Computed values

With DFT (PBEsol), we obtain for InAlP2 (P3m1) (-1.6% biaxial strain in the (0001) plane) a conduction-band effective mass of 0.36 m0.
With DFT (PBEsol), we obtain for wurtzite MgSe (P63mc) (-1% biaxial strain in the (0001) plane) a conduction-band effective mass of 0.19 m0.
With DFT (PBE), we obtain for perovskite CaZrS3 (Pnma) (remark: doubtful) a conduction-band effective mass of 0.45 m0.
Calculations on PbWO4 (Cc) with r2SCAN meta-GGA yield a conduction-band effective mass of 2.08 m0.
Calculations on c-boron monoarsenide ((111) in-plane biaxial strain of +1.6%, no out-of-plane cell relaxation) with GFN1-xTB (tight binding) yield a conduction-band effective mass of 0.36 m0.
With r2SCAN+D4, we obtain for AuLiS (Fddd) a conduction-band effective mass of 0.22 m0.
With r2SCAN meta-GGA, we obtain for TlAsS4 (Pnc2) a conduction-band effective mass of 0.33 m0.
With DFT (PBE), we obtain for calcium molybdenum oxide (CaMoO4) (I41/amd) a conduction-band effective mass of 1.23 m0.